DFT results

SnNiCoMn (space group F-43m, no. 216), in the MnCoNiAl lattice
functional: r2SCAN
lowest optical-branch frequency at the BZ center (negative for an imaginary mode): 256.2 cm-1

In2Na2TeSe3 (space group C2, no. 5)
functional: HSE06
lowest optical-branch frequency at the BZ center (negative for an imaginary mode): 47.30 cm-1

AlAuInCa (space group Cmc21, no. 36)
functional: PET-OMat-S (machine-learned potential)
lowest optical-branch frequency at the BZ center (negative for an imaginary mode): 60.67 cm-1

C (space group Fd-3m), +3.38% shear strain between [001] and [110]
functional: r²SCAN+D3(BJ)-ATM
lowest optical-branch frequency at the BZ center (negative for an imaginary mode): 1281 cm-1
⟨ε∞⟩: 5.804
long-wavelength refractive index n∞ averaged over polarisation directions: 2.409
experiment: unstrained C (diamond, Fd-3m): electronic permittivity = 5.5 (table mostly at 300 K), refractive index = 2.42 (average index)

Kr (space group P63/mmc, no. 194)
functional: r²SCAN+D3(BJ)
lowest optical-branch frequency at the BZ center (negative for an imaginary mode): 23.79 cm-1

Pb2CuAs3 (space group Cc, no. 9), (010) biaxial strain, ε = +1.5%
functional: PET-MAD-S 1.6 (machine-learned potential)
lowest optical-branch frequency at the BZ center (negative for an imaginary mode): 37.04 cm-1

Sn4GaZnCo6 (space group P6/mmm, no. 191), in the Co6ZnGaGe4 lattice
functional: PET-OMat-S (machine-learned potential)
lowest optical-branch frequency at the BZ center (negative for an imaginary mode): 23.98 cm-1

CdZnSSe (space group Pmm2)
functional: PBEsol
lowest optical-branch frequency at the BZ center (negative for an imaginary mode): 59.45 cm-1

PtB (space group P63/mmc, no. 194)
functional: PBEsol
lowest optical-branch frequency at the BZ center (negative for an imaginary mode): 104.7 cm-1

BaCrNiAs2 (space group I-4m2), +3.6% biaxial strain in the (100) plane, other dimensions held
functional: PBEsol
lowest optical-branch frequency at the BZ center (negative for an imaginary mode): 70.71 cm-1

Y2Se3 (space group C2/m, no. 12)
functional: PBEsol
lowest optical-branch frequency at the BZ center (negative for an imaginary mode): 75.11 cm-1
⟨ε∞⟩: 7.605
long-wavelength refractive index n∞ averaged over polarisation directions: 2.758

Mg2BaAs2O8 (space group R-3, no. 148), under 4.5 GPa
functional: r2SCAN
lowest optical-branch frequency at the BZ center (negative for an imaginary mode): 103.8 cm-1
⟨ε∞⟩: 3.092
long-wavelength refractive index n∞ averaged over polarisation directions: 1.758
extraordinary minus ordinary refractive index: -0.019